Simulation summary

* Sn2O(SO4) (space group P-421c), Mn_Sn, site 8e at 0.01 0.16 0.13, in the growth that favours it most: r2SCAN with HSE06 band edges (remark: further charges may be stable) formation energy E_f of the defect with charge -1 for a Fermi level at the top of the valence band 4.65 eV, formation energy E_f of the defect with charge -2 for a Fermi level at the top of the valence band 8.47 eV, formation energy E_f of the defect with charge -3 for a Fermi level at the top of the valence band 11.70 eV
* Ir2S3 (iridium sulfide) (space group Pbcn), S_i, in the growth that favours it most: r2SCAN with HSE06 band edges formation energy E_f of the defect with charge +2 for a Fermi level at the top of the valence band 4.57 eV, formation energy E_f of the defect with charge +1 for a Fermi level at the top of the valence band 5.13 eV, formation energy E_f of the defect with charge 0 for a Fermi level at the top of the valence band 5.75 eV, formation energy E_f of the defect with charge -1 for a Fermi level at the top of the valence band 7.60 eV, formation energy E_f of the defect with charge -2 for a Fermi level at the top of the valence band 9.66 eV
* BaMgBiF (barium magnesium bismuth fluoride) (space group P4/nmm), Va_F, in the growth that favours it most: r2SCAN+rVV10 with HSE06 band edges formation energy E_f of the defect with charge +1 for a Fermi level at the top of the valence band -0.41 eV, formation energy E_f of the defect with charge 0 for a Fermi level at the top of the valence band 0.60 eV
* δ-GaSe (space group P63mc), interstitial H, in the growth that favours it most: r2SCAN+rVV10 with HSE06 band edges formation energy E_f of the defect with charge +1 for a Fermi level at the top of the valence band 1.13 eV, formation energy E_f of the defect with charge 0 for a Fermi level at the top of the valence band 2.19 eV, formation energy E_f of the defect with charge -1 for a Fermi level at the top of the valence band 2.59 eV